1. orthorhombic Mn6B2Si (space group Immm, no. 71), V_Si (q = 0) (10-fold site), 36-atom cell: PBEsol+DMFT largest lasting magnetic moment of any d shell in the paramagnetic regime 1.667 μB, instantaneous d-shell moment (maximum over sites) 2.488 μB
2. A-lanthanum sesquioxide, (V_La + Ge_La) complex: PBE0 (remark: the host may rearrange around Ge_La–v_La(0); Ge_La–v_La can rearrange into a lower defect) transition level ε(2-/0) measured from the VBM 1.72 eV
3. Ru2Si3 (space group Pbcn): r2SCAN meta-GGA one-dimensional r.m.s. amplitude of vibration of ruthenium atoms at 298 K 0.050 Å, one-dimensional r.m.s. amplitude of vibration of silicon atoms at 298 K 0.081 Å
4. rhombohedral YAgTeS(0001) slab (space group R-3m, no. 166), Ag-terminated, with Te beneath: r²SCAN+rVV10 surface relaxation Δz of the outer Ag atoms (relative to the slab center, outward positive) -0.57 Å